{"formula": "Sr2PdH4", "sg": "I4/mmm", "xc": "LDA", "cell volume [Å³]": 192.6, "number of formula units Z": 2}